First-principles data

## BaAgSi (P2_13, No. 198)
r²SCAN results
unscreened plasma energy of free electrons: 1.54 eV
lowest plasmon: 1.08 eV
width of clear window above plasmon: 0.00 eV
sunlight absorbed by an opaque piece: 53 %
daylight through a 10 nm film: 25 %
mean interband ε2 from 800 to 2500 nm: 22

## NbVFe (P4/mmm, No. 123), 1 + 1 superlattice
LDA (VWN) results
calculated band gap: 0.00 eV

## WTiSi (Pmmn, No. 59)
HISS+SOC results
density of states within about 0.2 eV of the Fermi level: 0.312 states/eV per atom

## P6_3/mmc Zr2N2S (0001) on a P6_3/mmc WS2 (0001) substrate
r2SCAN+rVV10 results
work of separation: 0.36 J/m²
shortest distance across: 3.17 Å
interface dipole: 0.02 eV

## K4H2S (I4_1/amd, No. 141)
r2SCAN+rVV10 shifted to the HSE06 gap results
refractive index at 589 nm (across c): 1.74
refractive index at 589 nm (along c): 1.70

## Th2In (I4/mcm, No. 140)
r²SCAN results
resistivity times mean free path along worst axis: 22.5 ×10⁻¹⁶ Ω m²

## Sc2AlCrS6 (R3)
r²SCAN results
calculated least direct gap: 1.63 eV

## YZr5N6 (C2/m, No. 12)
r2SCAN with the coupling to phonons results
Sommerfeld coefficient γ in r2SCAN: 14.58 mJ/(mol K²)

## Ag2CdSnSe2S2 (Fmm2, No. 42)
HSE results
calculated band gap: 0.91 eV

## cadmium monosulfide (P6_3mc, No. 186), cadmium-site lithium (Li_Cd), site 2b at 1/3 2/3 0.25
HSE results
transition level above valence band (+1/-1): 0.41 eV
transition level below conduction band (+1/-1): 1.78 eV

## La2Pt3GaSi4 (P-4m2, No. 115)
r²SCAN results
formation energy: -1.07 eV/atom

## P-3m1 PtSe2 (0001) on an I4/mmm Ba2PbO4 (101) substrate
r2SCAN+rVV10 results
remark: this method failed a lab check: work of separation
work of separation: 0.423 J/m²

## ZnSnSb2 (I-42d), holes
r2SCAN + SOC results
remark: The undoped crystal's own electrons and holes change the coefficient by 10 μV/K or more up to 10¹⁸ per cm³ at 300 K, up to 10¹⁹ at 600 K and up to 10²⁰ at 900 K, and the second set's often at heavier doping and lower temperature too. Those values, of which some even have their sign reversed, hang on the gap, and on giving electrons and holes the same relaxation time. r2SCAN usually makes a gap too narrow
Seebeck coefficient at 900 K (doping 1e+18 per cm³): -98 μV/K
Seebeck coefficient at 900 K (doping 1e+19 per cm³): -8 μV/K
Seebeck coefficient at 900 K (doping 1e+20 per cm³): 159 μV/K

## Ru4Si3 (Pnma)
r²SCAN results
vibrational free energy (50 K): 44 meV/atom
vibrational free energy (100 K): 42 meV/atom
vibrational free energy (200 K): 30 meV/atom
vibrational free energy (298 K): 8 meV/atom
vibrational free energy (600 K): -99 meV/atom
vibrational free energy (1000 K): -300 meV/atom

## La2Zn2SbAsO2 (P4mm), (001) surface, ending in half a plane of Sb over La
r²SCAN results
work function: 5.24 eV

## hafnium zirconate (Pc, No. 7), lanthanum–aluminum complex (La_Zr–Al_Zr), an ordered alloy
r²SCAN results
metastable transition level above valence band (-1/-2): 0.65 eV

## NiPdVSe4 (Imma)
r²SCAN results
states at the Fermi level per eV per atom of its element (Ni 3d): 0.27
states at the Fermi level per eV per atom of its element (Pd 4d): 0.44
states at the Fermi level per eV per atom of its element (V 3d): 0.79
states at the Fermi level per eV per atom of its element (Se 4p): 0.31

## LaRuSn (Pnma, No. 62)
r²SCAN results
nearest neighbours (La–Ru): 2.44 Å
nearest neighbours (Ru–Sn): 2.79 Å

## Ga4P2AsSb (P3m1, No. 156)
GFN1-xTB (tight binding) results
lowest optical phonon at the zone centre (negative if imaginary): 31.00 cm⁻¹

## ZnCd2Al3Bi3Se3 (Cm, No. 8)
r²SCAN results
lowest optical phonon at the zone centre (negative if imaginary): 38.36 cm⁻¹

## BaSr2Al (P4mm, No. 99)
r²SCAN results
log moment slope with log volume: -0.22
hydrostatic bulk modulus: 15.8 GPa

## MnIO2 (R-3m)
r2SCAN+U results
sizes of spin moments (with spin-orbit coupling, Mn): 4.12 μB

## beta-cristobalite silicon(IV) oxide (I-42d, No. 122), +4.5% biaxial strain in the (110) plane, other dimensions held
MACE-MPA-0 (machine-learned potential) results
lowest optical phonon at the zone centre (negative if imaginary): 65.51 cm⁻¹

## CaLaAu2As2 (P-3m1)
HSE results
lowest optical phonon at the zone centre (negative if imaginary): 55.05 cm⁻¹

## MnGa2Al6 (P-62m, No. 189)
r²SCAN results
calculated band gap: 0.00 eV

## Cs2LiGaP2 (Ibam, No. 72)
r2SCAN+rVV10 results
remark: The free layer's ionisation energy lies outside the usual range, so it may be wrong
layer spacing in the crystal: 8.17 Å
shortest contact between layers: 4.01 Å

## Sr3CaSe4 (Cmmm, No. 65)
GW (G0W0@r2SCAN) results
calculated least direct gap: 3.99 eV
quasiparticle weight at valence top: 0.79
quasiparticle weight at conduction bottom: 0.82
calculated band gap with spin-orbit coupling: 3.83 eV
calculated least direct gap with spin-orbit coupling: 3.86 eV

## Li2MgSi (P-43m, No. 215), self-trapped hole (STH)
r²SCAN results
remark: no self-trapped carrier was found
trapping energy: 0.00 eV

## Co2PdP (Cmcm)
r²SCAN results
states at the Fermi level per eV per atom of its element (Co 3d): 0.63
states at the Fermi level per eV per atom of its element (Pd 4d): 0.19
states at the Fermi level per eV per atom of its element (P 3p): 0.18

## glassy zirconium lanthanum oxynitride (Zr0.6La0.4O1.096N0.47)
r2SCAN+rVV10 results
remark: a learned potential made the glass
electronic dielectric constant: 5.31
static dielectric constant: 27.3

## YBC (Cmcm)
r²SCAN results
density: 4.76 g/cm³
energy above competing phases: 55 meV/atom
cohesive energy: 6.53 eV/atom
states at Fermi level: 0.19 per eV per atom

## double perovskite Sr2MgOsO6
r²SCAN results
highest mode slope: 6.2 cm-1/GPa
highest mode Gruneisen parameter: 1.11
least Gruneisen parameter of modes from 50 cm-1: 0.66
bulk modulus: 145 GPa